First-principles data

According to r²SCAN, Na<sub>4</sub>Ga<sub>3</sub>Si<sub>3</sub>O<sub>12</sub>Br sodalite has a highest phonon frequency of 1055 cm-1, a mean phonon frequency of 409 cm-1, a Debye temperature of the mean phonon frequency of 784 K, a widest phonon gap of 257 cm-1, a zero point energy of 76.0 meV/atom and an isochoric specific heat at 298 K of 0.627 J/(g K).

At the r2SCAN+rVV10 level, Ba3P4 (Fdd2) shows a highest phonon frequency of 406 cm-1, a highest longitudinal phonon frequency at gamma of 406 cm-1, a mean phonon frequency of 166 cm-1, a Debye temperature of the mean phonon frequency of 319 K, a widest phonon gap of 80 cm-1 and a zero point energy of 30.9 meV/atom.

At the r²SCAN level, scheelite-type YVO<sub>4</sub> shows a highest phonon frequency of 920 cm-1, a highest longitudinal phonon frequency at gamma of 920 cm-1, a mean phonon frequency of 391 cm-1, a Debye temperature of the mean phonon frequency of 750 K, a widest phonon gap of 225 cm-1 and a zero point energy of 72.7 meV/atom.

At the r²SCAN level, orthorhombic SnNb<sub>2</sub>F<sub>11</sub> (Ibam) (remark: has imaginary modes; may be too low, without LO-TO splitting) shows a highest phonon frequency of 660 cm-1.

According to r2SCAN+rVV10, Ba2MgSe3 (Pnma) has a highest phonon frequency of 313 cm-1, a highest longitudinal phonon frequency at gamma of 313 cm-1, a mean phonon frequency of 131 cm-1, a Debye temperature of the mean phonon frequency of 252 K, a widest phonon gap of 81 cm-1 and a zero point energy of 24.4 meV/atom.

Measurements on RbF (NaCl structure, Fm-3m) find a zone-centre LO phonon of 286 cm⁻¹ (80 K, inelastic neutron scattering) and a Debye temperature of 216 K (298 K, from Debye-Waller factors, X-ray/neutron diffraction or Mossbauer). At the r²SCAN level, CsCl-type RbF shows a highest phonon frequency of 270 cm-1, a highest longitudinal phonon frequency at gamma of 270 cm-1, a mean phonon frequency of 129 cm-1, a Debye temperature of the mean phonon frequency of 248 K, a widest phonon gap of 0 cm-1 and a zero point energy of 24.0 meV/atom.

At the r²SCAN level, Ba4Y2Cu6O13 (Pmmm) (remark: may be too low, without LO-TO splitting) shows a highest phonon frequency of 665 cm-1.

According to r²SCAN, rhombohedral Cs<sub>4</sub>KLiGa<sub>2</sub>F<sub>12</sub> (R-3m) has a highest phonon frequency of 567 cm-1, a highest longitudinal phonon frequency at gamma of 567 cm-1, a mean phonon frequency of 223 cm-1, a Debye temperature of the mean phonon frequency of 428 K, a widest phonon gap of 46 cm-1 and a zero point energy of 41.5 meV/atom.

According to r²SCAN, CuGaCr4Se8 (F-43m) (remark: may be too low, without LO-TO splitting) has a highest phonon frequency of 299 cm-1.

At the r²SCAN level, monoclinic Sr<sub>2</sub>Ni<sub>2</sub>ZrS<sub>5</sub> (C2/m) shows a highest phonon frequency of 344 cm-1, a mean phonon frequency of 185 cm-1, a Debye temperature of the mean phonon frequency of 355 K, a widest phonon gap of 16 cm-1, a zero point energy of 34.4 meV/atom and an isochoric specific heat at 298 K of 0.424 J/(g K).

Experimentally, VN (Fm-3m) has a Debye temperature of 420 K (B1, calorimetric, computed per mole of metal atoms only, low-temperature specific heat). At the r²SCAN level, rock-salt VN (Fm-3m) shows a highest phonon frequency of 604 cm-1, a mean phonon frequency of 363 cm-1, a Debye temperature of the mean phonon frequency of 696 K, a widest phonon gap of 65 cm-1, a zero point energy of 67.5 meV/atom and an isochoric specific heat at 298 K of 0.586 J/(g K).

According to r²SCAN, monoclinic IrWO<sub>6</sub> (P2<sub>1</sub>/c) (remark: may be too low, without LO-TO splitting) has a highest phonon frequency of 1010 cm-1.

At the r²SCAN level, GaVO4 (I-4) shows a highest phonon frequency of 1025 cm-1 and a highest longitudinal phonon frequency at gamma of 1010 cm-1.

According to r2SCAN+rVV10, orthorhombic BaGa<sub>2</sub>Se<sub>2</sub>S<sub>2</sub> (Cccm) has a highest phonon frequency of 371 cm-1, a mean phonon frequency of 173 cm-1, a Debye temperature of the mean phonon frequency of 332 K, a widest phonon gap of 10 cm-1, a zero point energy of 32.2 meV/atom and an isochoric specific heat at 298 K of 0.325 J/(g K).

According to r2SCAN+rVV10, Cs2HfS3 (Cmcm) has a highest phonon frequency of 410 cm-1, a highest longitudinal phonon frequency at gamma of 410 cm-1, a mean phonon frequency of 150 cm-1, a Debye temperature of the mean phonon frequency of 288 K, a widest phonon gap of 28 cm-1 and a zero point energy of 27.9 meV/atom.

At the r²SCAN level, cubic Fe<sub>7</sub>Pt (Im-3m) shows a highest phonon frequency of 321 cm-1, a mean phonon frequency of 208 cm-1, a Debye temperature of the mean phonon frequency of 400 K, a widest phonon gap of 0 cm-1, a zero point energy of 38.8 meV/atom and an isochoric specific heat at 298 K of 0.311 J/(g K).